Computed values

Compound & Space group & System & Method & Remark & Result \\
\hline
SrCu2S2 & I4/mmm & - & r2SCAN & - & energy above hull (E$_{hull}$) 59 meV atom⁻¹; cohesive energy E$_{c}$ 4.16 eV/atom; density ρ 5.20 g cm⁻³ \\
LiCaCrF6 & P312 & - & r2SCAN + SOC & - & μ$_{orb}$ of Cr (spins ∥ c) -0.026 μB; orbital magnetic moment of chromium with spins along [1 $\bar{1}$ 0] -0.026 μB \\
Sr$_{3}$Ga$_{2}$Se$_{6}$O$_{18}$ & No. 167 & - & r2SCAN & - & EFG V$_{zz}$ (Sr) -5.71 ×10²¹ V/m²; EFG asymmetry parameter η at the Sr site 0.86; Sr quadrupolar coupling constant C$_{Q}$ (absolute value) 42.1 MHz; maximum strontium nuclear quadrupole resonance (NQR) frequency 6.58 MHz; EFG V$_{zz}$ (Se) -36.5 ×10²¹ V/m²; EFG asymmetry parameter η at the Se site 0.15 \\
La$_{6}$Ge$_{3}$Se$_{14}$ & No. 143 & - & HSE06 & - & calculated E$_{g}$ 1.8 eV \\
beta-gallium oxide & - & Fe$_{Ga}$–Zn$_{Ga}$ center & HSE06 & - & pair binding energy ((Fe$_{Ga}$–Zn$_{Ga}$)$^{2+}$ formed from Fe$_{Ga}^{1+}$ + Zn$_{Ga}^{1+}$, energy released on pairing) 0.01 eV; pair binding energy ((Fe$_{Ga}$–Zn$_{Ga}$)$^{1+}$ formed from Fe$_{Ga}^{0}$ + Zn$_{Ga}^{1+}$, energy released on pairing) 0.33 eV; pair binding energy ((Fe$_{Ga}$–Zn$_{Ga}$)$^{0}$ formed from Fe$_{Ga}^{0}$ + Zn$_{Ga}^{0}$, energy released on pairing) 0.35 eV; pair binding energy ((Fe$_{Ga}$–Zn$_{Ga}$)$^{1-}$ formed from Fe$_{Ga}^{0}$ + Zn$_{Ga}^{1-}$, energy released on pairing) 0.03 eV \\
VZnO$_{3}$F & No. 11 & - & r2SCAN & - & atomic volume 11 Å³ per atom \\
monolayer MoTe2 on WSi2(110) & - & - & r2SCAN+rVV10 & - & work per unit area to rigidly separate the interface 0.974 J/m^2; vertical distance between the monolayer and the surface 2.79 Å; work function Φ of the contact 4.32 eV \\
P$\bar{3}$m1 Co$_{2}$AlSi$_{2}$(11$\bar{2}$0)/Fm$\bar{3}$m TiC(100) stack & - & - & r2SCAN+rVV10 & - & work of separation 2.51 J/m^2; minimum atom–atom distance between film and substrate 1.95 Å; contact potential difference 0.411 eV \\
IrNi & No. 141 & (1 0 1) face, top layer Ni, then Ir & r2SCAN & - & work function 4.9 eV \\
InNbHf$_{2}$ & No. 123 & - & PBEsol & - & atomic volume 20 Å³ per atom \\
Pd$_{2}$RuLa$_{8}$C & No. 10 & - & r2SCAN & - & imaginary part of the interband dielectric function at 3 eV 11; imaginary part of the interband dielectric function at 5 eV 5.4 \\
AlCaPO & No. 26 & - & HSE06 & - & calculated E$_{g}$ 2.9 eV \\
CuNaCs$_{2}$F$_{6}$ & No. 225 & - & r2SCAN & - & m$_{e}$* (DOS) 6.8 mₑ; effective DOS N$_{c}$ (T = 300 K) 4.4e+20 cm^-3; E(next same-spin CB) − E(lowest CB) 0.03 eV; m$_{h}$ 14 mₑ; m*$_{DOS}$,h 12 mₑ; valence band effective density of states N$_{v}$ at 300 K 1.1e+21 cm^-3 \\
La4SiPTe2 & P2/m, #10 & - & r2SCAN+rVV10 & - & occupied P 3p band center relative to the Fermi level -2.48 eV; n(Te 5s) per atom summed over filled states 1.6; occupied Te 5s band center relative to the Fermi level -11.69 eV; n(Te 5p) per atom summed over filled states 4.4; occupied Te 5p band center relative to the Fermi level -3.42 eV \\
Cs2NpSnTe4 & P2/m & - & r2SCAN+rVV10 shifted to the HSE06 gap & - & calculated optical absorption onset relative to E$_{g}$ 0.00 eV; photon energy at which the direct absorption coefficient reaches 10 μm⁻¹ 2.41 eV; coefficient of direct absorption for 589 nm light 8.8 per μm; limiting efficiency of a 0.5-micrometre-thick solar cell based on the direct absorption spectrum 16.0 % \\
Fm$\bar{3}$m SnTe(100)/Pnma Sr$_{3}$GeO(010) stack & - & - & r2SCAN+rVV10 & - & work of separation 0.933 J/m^2; minimum atom–atom distance between film and substrate 2.07 Å; interface dipole barrier 1.86 eV \\
Ba$_{4}$SiI$_{3}$ & No. 13 & - & r2SCAN+rVV10 & - & n(Ba 5p) per atom summed over filled states 6.0; occupied Ba 5p band center relative to the Fermi level -14.73 eV; n(Si 3p) per atom summed over filled states 4.4; occupied Si 3p band center relative to the Fermi level -1.11 eV; n(I 5p) per atom summed over filled states 5.7; occupied I 5p band center relative to the Fermi level -5.45 eV \\
ZnSc$_{6}$Te$_{2}$ & No. 189 & - & r2SCAN & - & bulk modulus B$_{0}$ 74 GPa \\
AlFe$_{4}$Zr & No. 216 & - & r2SCAN & - & ratio of absorption cross-section to particle volume for a small sphere suspended in water at wavelengths of 400 to 700 nm 14 μm²/μm³; ratio of absorption cross-section to particle volume for a small sphere suspended in water at wavelengths of 700 to 1350 nm 4.5 μm²/μm³ \\
Ag$_{3}$InI$_{6}$O$_{18}$ & No. 2 & - & r2SCAN shifted to the HSE06 gap & - & n(589 nm) nearly ⊥ bc 2.05; n at 589 nm along the indicatrix axis 18° from the crystallographic c axis 2.10; refractive index n at 33° from [010] (λ = 589 nm) 2.17 \\
PdPt6Zn2 & C2/m & - & r2SCAN & - & orbital-resolved DOS at E$_{F}$ for Pd 4d (eV⁻¹ per Pd atom) 0.89; orbital-resolved DOS at E$_{F}$ for Pt 5d (eV⁻¹ per Pt atom) 1.02; orbital-resolved DOS at E$_{F}$ for Zn 3d (eV⁻¹ per Zn atom) 0.013 \\
Pa$\bar{3}$ ZnSe$_{2}$(110)/Fm$\bar{3}$m HfO$_{2}$(110) stack & - & - & r2SCAN+rVV10 & - & work of separation 1.05 J/m^2; minimum atom–atom distance between film and substrate 1.91 Å; interface dipole barrier 1.64 eV \\
SrPbGeO4 & P212121 & - & r2SCAN & - & isochoric specific heat capacity (298 K) 0.327 J/g·K \\
CaHfO$_{3}$/LaGaO$_{3}$ heterojunction, strained to SrTiO$_{3}$ (001) & - & - & a dielectric-dependent hybrid + SOC & this method failed a lab check: barrier for electrons & conduction band discontinuity ΔE$_{c}$ (positive if higher in the second layer) -0.680 eV \\